At the r2SCAN level, LaAgGa2Al4 in P4/mmm, No. 123 shows a conventional cell volume (8 atoms) of 156.8 Å³.
At the r2SCAN level, LaZn13 in Fm-3c, No. 226 shows a conventional cell volume of 1749 Å³ and a number of formula units Z of 8.
At the r2SCAN+rVV10 level, Ga2S3 in Imm2, No. 44 shows a conventional cell volume (Z = 2) of 214.2 Å³ and a volume per atom of 21.42 Å³.
At the HSE06 level, Pb5SnSe6 in P4/mmm shows a conventional cell volume (12 atoms) of 348.5 Å³.
According to CHGNet 0.3.0 (machine-learned potential), FeAlO4 in I41md, No. 109 has a conventional cell volume (24 atoms) of 233.5 Å³.
According to r2SCAN+U, CsLuMnO3 in Cmcm, No. 63 has a conventional cell volume of 448.1 Å³, a number of atoms in the cell of 24 and a volume per atom of 18.67 Å³.
At the MACE-MPA-0+D3(BJ) (machine-learned potential) level, ICl in P21/c, No. 14 shows a conventional cell volume (16 atoms) of 568.4 Å³ and a volume per atom of 35.53 Å³.
According to r2SCAN, Sc3Ga4 in I4/mmm, No. 139 has a conventional cell volume of 267.0 Å³ and a number of formula units Z of 2.
According to SevenNet-l3i5+D3(BJ) (machine-learned potential), Ba3Ta2O8 in R-3m, No. 166 has a conventional cell volume (hexagonal axes, 39 atoms) of 692.4 Å³ and a volume per atom of 17.75 Å³.
According to LDA, CaY2S3O in Cm has a conventional cell volume of 300.6 Å³, a number of formula units Z of 2 and a volume per atom of 21.47 Å³.
At the EAM (force field) level, Ta2Co in I4/mcm shows a conventional cell volume (12 atoms) of 188.8 Å³ and a volume per atom of 15.73 Å³.
At the PET-OMat-S (machine-learned potential) level, BaCuP in I41md, No. 109 shows a conventional cell volume (Z = 4) of 283.2 Å³.
At the r2SCAN level, ZnMg2S3 in P3m1, No. 156 shows a conventional cell volume (Z = 1) of 129.3 Å³.
According to PBEsol, Ti3Ru3GeSi2 in P-62m, No. 189 has a conventional cell volume (Z = 1) of 128.8 Å³.
At the r2SCAN+rVV10 level, Fe3InSn2 in P6/mmm, No. 191 shows a conventional cell volume of 107.5 Å³ and a number of formula units Z of 1.
According to MACE-MPA-0 (machine-learned potential), CaCu2Si2 in I4/mmm has a conventional cell volume (10 atoms) of 165.4 Å³.